compound	symmetry	theory	remark	result	experiment
dysprosium oxide fluoride (DyOF)	R-3m	DFT-r2SCAN	4f levels left out	band gap pressure coefficient 11.1 meV/GPa; computed ∂Eg/∂(ln V) -1.70 eV; computed direct-gap volume deformation potential aV -1.70 eV; bulk modulus 154 GPa	-
ordered FeSe1.5S0.5	Pm	DFT-r2SCAN	-	band gap pressure coefficient 5.2 meV/GPa; computed ∂Eg/∂(ln V) -0.68 eV; computed direct-gap volume deformation potential aV -1.85 eV; bulk modulus 131 GPa	-
SrMn(SeO3)2	P2_1/c	r²SCAN+U	-	band gap pressure coefficient -30.0 meV/GPa; computed ∂Eg/∂(ln V) 1.04 eV; computed direct-gap volume deformation potential aV 0.85 eV; fractional change in magnetic moment per fractional change in volume 0.03; bulk modulus 34.7 GPa	-
KZn4SbO7	P6_3mc	DFT-r2SCAN	-	band gap pressure coefficient 36.7 meV/GPa; computed ∂Eg/∂(ln V) -5.45 eV; computed direct-gap volume deformation potential aV -5.44 eV; bulk modulus 149 GPa	-
Ca2Cr3O8	P-1	r²SCAN+U	-	band gap pressure coefficient -6.5 meV/GPa; computed ∂Eg/∂(ln V) 0.90 eV; computed direct-gap volume deformation potential aV 0.13 eV; fractional change in magnetic moment per fractional change in volume 0.45; bulk modulus 139 GPa	-
C14H8CuF4N4O4	P-1	r²SCAN+rVV10	-	band gap pressure coefficient 18.8 meV/GPa; computed ∂Eg/∂(ln V) -0.26 eV; computed direct-gap volume deformation potential aV 1.57 eV; bulk modulus 13.6 GPa	-
NaLa6OsI12 (sodium lanthanum osmium iodide)	R-3	r²SCAN+rVV10	-	band gap pressure coefficient -18.5 meV/GPa; computed ∂Eg/∂(ln V) 0.32 eV; computed direct-gap volume deformation potential aV 0.20 eV; fractional change in magnetic moment per fractional change in volume 0.28; bulk modulus 17.3 GPa	-
FeB2	Pnma	DFT-r2SCAN	-	band gap pressure coefficient -0.1 meV/GPa; computed ∂Eg/∂(ln V) 0.02 eV; computed direct-gap volume deformation potential aV -0.59 eV; bulk modulus 325 GPa	-
AlVO3 (aluminum vanadium oxide)	P1	r²SCAN+U	-	band gap pressure coefficient -10.2 meV/GPa; computed ∂Eg/∂(ln V) 1.69 eV; computed direct-gap volume deformation potential aV 1.70 eV; fractional change in magnetic moment per fractional change in volume 0.22; bulk modulus 167 GPa	-
Ba2Ca2Bi3 intermetallic	C2/m	r²SCAN+rVV10	-	band gap pressure coefficient 56.4 meV/GPa; computed ∂Eg/∂(ln V) -1.49 eV; computed direct-gap volume deformation potential aV -1.69 eV; bulk modulus 26.5 GPa	-
NiAs2O6	P-31m	r²SCAN+U	-	band gap pressure coefficient 34.6 meV/GPa; computed ∂Eg/∂(ln V) -5.67 eV; computed direct-gap volume deformation potential aV -6.50 eV; fractional change in magnetic moment per fractional change in volume -0.02; bulk modulus 164 GPa	-
Sr2MgRhO6 (strontium magnesium rhodium oxide)	I4/m	DFT-r2SCAN	-	band gap pressure coefficient 0.9 meV/GPa; computed ∂Eg/∂(ln V) -0.12 eV; computed direct-gap volume deformation potential aV -0.12 eV; fractional change in magnetic moment per fractional change in volume 0.21; bulk modulus 139 GPa	-
SrSc4Si5O17	P2_1/m	DFT-r2SCAN	-	band gap pressure coefficient 34.0 meV/GPa; computed ∂Eg/∂(ln V) -4.57 eV; computed direct-gap volume deformation potential aV -4.28 eV; bulk modulus 135 GPa	-
Ca5Al2Ge2N8	Pbcn	DFT-r2SCAN	-	band gap pressure coefficient 45.2 meV/GPa; computed ∂Eg/∂(ln V) -5.77 eV; computed direct-gap volume deformation potential aV -5.77 eV; bulk modulus 128 GPa	-
Bi2FeTiO6 (bismuth iron titanium oxide)	Pm	r²SCAN+U	-	band gap pressure coefficient -59.2 meV/GPa; computed ∂Eg/∂(ln V) 3.59 eV; computed direct-gap volume deformation potential aV 3.59 eV; fractional change in magnetic moment per fractional change in volume 0.01; bulk modulus 60.5 GPa	-
CsDyMo2O8 (cesium dysprosium molybdenum oxide)	P2/c	DFT-r2SCAN	4f levels left out	band gap pressure coefficient -4.4 meV/GPa; computed ∂Eg/∂(ln V) 0.16 eV; bulk modulus 36.3 GPa	-
Rb6AlSb3 (rubidium aluminum antimonide)	P2_1/m	r²SCAN+rVV10	-	band gap pressure coefficient 136 meV/GPa; computed ∂Eg/∂(ln V) -2.14 eV; computed direct-gap volume deformation potential aV -2.95 eV; bulk modulus 15.8 GPa	-
KGaSe2 (potassium gallium selenide)	C2/c	r²SCAN+rVV10	-	band gap pressure coefficient 116 meV/GPa; computed ∂Eg/∂(ln V) -3.50 eV; computed direct-gap volume deformation potential aV -3.50 eV; bulk modulus 30.2 GPa	-
Mg2InIrO6 (magnesium indium iridium oxide)	R3	DFT-r2SCAN	-	band gap pressure coefficient -5.3 meV/GPa; computed ∂Eg/∂(ln V) 0.90 eV; computed direct-gap volume deformation potential aV 0.53 eV; fractional change in magnetic moment per fractional change in volume 0.19; bulk modulus 170 GPa	-
Sr2Mn2O4Se	Pnma	DFT-r2SCAN	-	band gap pressure coefficient 2.4 meV/GPa; computed ∂Eg/∂(ln V) -0.18 eV; computed direct-gap volume deformation potential aV -0.18 eV; fractional change in magnetic moment per fractional change in volume 0.16; bulk modulus 75.5 GPa	-
skutterudite iridium triarsenide	-	DFT-r2SCAN	-	band gap pressure coefficient 31.3 meV/GPa; computed ∂Eg/∂(ln V) -4.49 eV; computed direct-gap volume deformation potential aV -4.49 eV; bulk modulus 143 GPa	bulk modulus = 150 GPa (skutterudite)
Sr5VN5 (strontium vanadium nitride)	Pbcm	DFT-r2SCAN	-	band gap pressure coefficient 24.1 meV/GPa; computed ∂Eg/∂(ln V) -1.99 eV; computed direct-gap volume deformation potential aV -2.93 eV; bulk modulus 82.5 GPa	-
InNb(PO4)2	C2/m	DFT-r2SCAN	-	band gap pressure coefficient -214 meV/GPa; computed ∂Eg/∂(ln V) 4.67 eV; computed direct-gap volume deformation potential aV 5.14 eV; bulk modulus 21.8 GPa	-
ZnFeSiO4	Cmcm	r²SCAN+U	-	band gap pressure coefficient -7.7 meV/GPa; computed ∂Eg/∂(ln V) 1.17 eV; computed direct-gap volume deformation potential aV 1.12 eV; fractional change in magnetic moment per fractional change in volume 0.07; bulk modulus 152 GPa	-
K3EuV2O8 (potassium europium vanadium oxide)	P2_1/m	DFT-r2SCAN	-	band gap pressure coefficient 6.9 meV/GPa; computed ∂Eg/∂(ln V) -0.32 eV; computed direct-gap volume deformation potential aV -0.40 eV; fractional change in magnetic moment per fractional change in volume 0.09; bulk modulus 46.2 GPa	-
Ag2CdSiSeS3	Cm	DFT-r2SCAN	-	band gap pressure coefficient 51.6 meV/GPa; computed ∂Eg/∂(ln V) -3.03 eV; computed direct-gap volume deformation potential aV -2.92 eV; bulk modulus 58.9 GPa	-